HSE06 with spin–orbit coupling gives electrons in BaZnV2O7 (space group P21/c) (remark: The electrons are so heavy that they may hop rather than move in bands, which the calculation assumes) a Seebeck coefficient (1e+18 cm⁻³ doping, 600 K) of -789 μV K⁻¹, a Seebeck coefficient (1e+19 cm⁻³ doping, 600 K) of -591 μV K⁻¹, a Seebeck coefficient (1e+20 cm⁻³ doping, 600 K) of -392 μV K⁻¹ and a Seebeck coefficient (1e+21 cm⁻³ doping, 600 K) of -191 μV K⁻¹.

r2SCAN meta-GGA gives tetragonal tungsten bronze Ba3Nb5O15 a net magnetization of 0.00 μ_B/atom.

r²SCAN with spin–orbit coupling predicts that hole transport in monoclinic Ca2AlSbO6 (space group P21/c, no. 14) has a maximum power factor divided by relaxation time at 300 K of 17 ×10¹⁰ W/(m K² s), a maximum power factor divided by relaxation time at 600 K of 33 ×10¹⁰ W/(m K² s) and a maximum power factor divided by relaxation time at 900 K of 37 ×10¹⁰ W/(m K² s).

HSE06 with spin–orbit coupling gives monoclinic ZnSiP (space group C2/m, no. 12) a smallest principal value of intrinsic σ/τ at 300 K of 0.00023 ×10¹⁸ per Ω m s, a smallest principal value of intrinsic σ/τ at 600 K of 0.025 ×10¹⁸ per Ω m s and a smallest principal value of intrinsic σ/τ at 900 K of 0.20 ×10¹⁸ per Ω m s.

r2SCAN meta-GGA gives rhombohedral KCrSe2 (space group R-3m, no. 166) a Curie point of 117 K, a mean-field critical temperature of 297 K, a Weiss constant θ of 297 K and a magnon bandwidth of 77 meV.

r2SCAN meta-GGA predicts that a (2 1 0)-oriented cubic RuZn6 surface (space group Fm-3m, no. 225) has an E_surf of 1.36 J m-2.

DFT-LDA gives orthorhombic MoPt2 (space group Immm, no. 71) (-1% (010) biaxial strain) an electronic density of states near the Fermi level (within about 0.2 eV) of 0.611 states/eV per atom and an avg. Fermi velocity v_F of 5.429 10⁵ m/s.

r2SCAN meta-GGA gives tetragonal Ca2Cu4Ga3Sn (space group P-4m2, no. 115) a density of states at the Fermi level with spin-orbit coupling of 0.37 per eV per atom.